First-principles data

- MgMn2C (space group R3m, #160): GGA-PBEsol elastic constant C12 6.12 GPa, elastic constant C13 64.67 GPa, elastic constant C33 228.4 GPa, elastic constant C44 64.51 GPa, highest spin magnetic moment among all atomic sites 1.869 Bohr magnetons, Poisson's ratio νH in the Hill approximation 0.191
- Nb2MoCo (space group Fm-3m, #225): r²SCAN elastic constant C12 140.2 GPa, elastic constant C44 82.00 GPa, highest spin magnetic moment among all atomic sites 1.485 Bohr magnetons, Poisson's ratio νH in the Hill approximation 0.314, longitudinal acoustic velocity (polycrystalline average) 5.896 km/s, polycrystalline shear wave velocity 3.070 km/s